Simulation summary

* MgZrCoPt in F-43m, #216: DFT-r2SCAN electrons per atom (filled shells, Zr 4d) 3.3, band centre from the Fermi level (filled shells, Zr 4d) -2.61 eV, electrons per atom (filled shells, Co 3d) 7.9, band centre from the Fermi level (filled shells, Co 3d) -2.02 eV, electrons per atom (filled shells, Pt 5d) 9.0, band centre from the Fermi level (filled shells, Pt 5d) -3.98 eV
* Ca₂AuSi in R3m, #160: r²SCAN+rVV10 electrons per atom (filled shells, Au 5d) 9.7, band centre from the Fermi level (filled shells, Au 5d) -5.59 eV, electrons per atom (filled shells, Si 3p) 3.9, band centre from the Fermi level (filled shells, Si 3p) -2.71 eV
* ScNiCuIn in F-43m, #216: DFT-r2SCAN electrons per atom (filled shells, Sc 3d) 2.0, band centre from the Fermi level (filled shells, Sc 3d) -2.19 eV, electrons per atom (filled shells, Ni 3d) 8.9, band centre from the Fermi level (filled shells, Ni 3d) -1.68 eV, electrons per atom (filled shells, Cu 3d) 9.7, band centre from the Fermi level (filled shells, Cu 3d) -3.42 eV
* La₂Pd₂SbAs in P-6m2, #187: DFT-r2SCAN electrons per atom (filled shells, As 4p) 3.8, band centre from the Fermi level (filled shells, As 4p) -3.40 eV